Simulation summary

## crystalline NbC on amorphous Al2O3 with 4.5 O/nm² between them
r2SCAN meta-GGA results
remark: a learned potential made the glass; this method failed its lab check
effective work function: 4.083 eV

## film of crystalline TaWN2 on HfSiO4, with 4.5 O/nm² at the interface
r2SCAN meta-GGA results
remark: a learned potential made the glass; this method failed its lab check
effective work function: 5.074 eV

## AuSi on amorphous Al2O3
r2SCAN meta-GGA results
remark: a learned potential made the glass; this method failed a lab check: effective work function on HfO₂
effective work function: 4.37 eV

## film of largely disordered RuSc on HfSiO4, with 7 O/nm² at the interface
r2SCAN meta-GGA results
remark: a learned potential made the glass; this method failed its lab check
effective work function: 3.996 eV